Computed values

According to HSEsol, praseodymium dihydride in Fm3̄m, #225 has a unit cell volume of 166.9 Å³, a number of formula units Z of 4 and a volume per atom of 13.91 Å³.
At the DFT (LDA) level, InLa₂Te in Cmcm, #63 shows a unit-cell volume (16 atoms) of 507.8 Å³.
According to DFT (r2SCAN), Cd₄MgSSe₄ in R3m, #160 has a unit cell volume (hexagonal axes) of 829.2 Å³ and a number of formula units Z of 3.
At the r2SCAN+D3(BJ) level, Sb2STe2 in Cm shows a unit cell volume of 603.4 Å³, a number of atoms in the cell of 20 and a volume per atom of 30.17 Å³.
According to DFT-PBEsol, magnesium selenate in I4̄, #82 has a unit-cell volume (Z = 2) of 224.2 Å³.
At the DFT (r2SCAN) level, Co₃FeSi₄ in R3, #146 shows a cell volume V (hexagonal axes) of 256.3 Å³ and a number of formula units Z of 3.
According to r2SCANh, Be2B2O5 in C2 has a conventional cell volume of 247.0 Å³ and a number of atoms in the cell of 36.
According to revPBE+D3(BJ), ordered Sn₀.₂₅Ge₀.₇₅O₂ in C222, #21 has a unit cell volume of 278.1 Å³ and a number of atoms in the cell of 24.
At the r2SCAN+rVV10 level, C₁₈H₁₆BrFO₂ in P1, #1 shows a conventional cell volume (Z = 2) of 770.6 Å³.
According to MACE-MPA-0+D3(BJ) (machine-learned potential), Ag2ZnGeS3Te in Cm has a cell volume V (16 atoms) of 367.2 Å³.
According to DFT (r2SCAN), CsTiMoO₈As in P1̄, #2 has a cell volume V (Z = 2) of 424.8 Å³.
According to DFT-PBEsol, zinc-blende yttrium mononitride has a cell volume V of 142.8 Å³ and a number of atoms in the cell of 8.